DFT results

| crystal | symmetry | theory | plasma frequency [eV] | rms Fermi velocity [×10⁵ m/s] | resistivity times mean free path [×10⁻¹⁶ Ω m²] | lowest plasma frequency [eV] | highest plasma frequency [eV] | resistivity times mean free path along best axis [×10⁻¹⁶ Ω m²] |
|---|---|---|---|---|---|---|---|---|
| Sc1 Te8 Zr4 | R-3m | r²SCAN+rVV10 | 3.21 | 5.07 | 25.4 | 2.10 | 3.64 | 19.7 |
| HfTi4In3 | P4/mmm | r²SCAN | 2.01 | 2.18 | 28.6 | 1.53 | 2.20 | 24.2 |
| In2 Ir2 La5 | Cmce | r²SCAN | 2.20 | 2.69 | 29.4 | 1.82 | 2.57 | 22.5 |
| LaYCu10 | Pmmm | r²SCAN | 4.89 | 5.05 | 11.5 | 3.82 | 6.51 | 7.35 |